Q: What does SCAN give for HfTe [P-6m2]?
A: The DOS within ~0.2 eV of E_F is 0.113 states/eV per atom.

Q: What does r2SCAN+rVV10 give for the (1 0 0) facet of Ga2Ni5Sb [I4/mmm] (3.7 Å slab) (remark: doubtful: the average over energy may be far from the value at the Fermi level itself, and can even change the other way)?
A: The DOS within ~0.2 eV of E_F is 0.577 states/eV per atom.